Computed values

Formula & Symmetry & Method & Remark & Result \\
\hline
Rb2NaIrH6 & Fm-3m & r²SCAN & - & unit cell volume (40 atoms) 572.0 Å³ \\
K2As3 & Fddd & r²SCAN & - & unit cell volume (Z = 16) 2555 Å³ \\
SrTiO3 & Amm2 & rigid-ion Morse (force field) & doubtful & unit cell volume 120.7 Å³; number of atoms in the cell 10 \\
hexagonal WSi2 & P6222 & SevenNet-0 (machine-learned potential) & - & unit cell volume (9 atoms) 123.0 Å³ \\
CaAuCl3 & P2/m & r2SCAN+rVV10 & - & unit cell volume (Z = 1) 142.8 Å³ \\
MnCo4Al3 & Pmmm & r²SCAN & - & unit cell volume 92.00 Å³; number of formula units Z 1; volume per atom 11.50 Å³ \\
bcc Ti & - & PBEsol & - & unit cell volume 33.04 Å³; number of atoms in the cell 2 \\
HfZr2Ti6CN2 & Cm & HSE03 & - & unit cell volume (24 atoms) 364.2 Å³; volume per atom 15.17 Å³ \\
FeCoNi & Imm2 & BLYP & - & unit cell volume 69.71 Å³; number of atoms in the cell 6; volume per atom 11.62 Å³ \\
K2Ag2PuSe4 & C2/m & r2SCAN+rVV10 & - & unit cell volume (18 atoms) 473.2 Å³ \\
Sr2HfTiO6 & Fm-3m & PBEsol+U & - & unit cell volume 512.7 Å³; number of atoms in the cell 40 \\
Sb2S3 & Cm & r²SCAN & - & unit cell volume (Z = 8) 1112 Å³ \\
Ba2MgB2N4 & I-42d & PBEsol & - & unit cell volume (Z = 4) 603.0 Å³ \\
LiCdInTe2Se & P1 & r²SCAN & - & unit cell volume 188.9 Å³; number of atoms in the cell 6; volume per atom 31.49 Å³ \\
SrMgPdSi2 & I-4m2 & PBEsol & - & unit cell volume 192.7 Å³; number of atoms in the cell 10 \\
trigonal Te & P3121 & r2SCAN+D4 & - & unit cell volume (3 atoms) 104.6 Å³ \\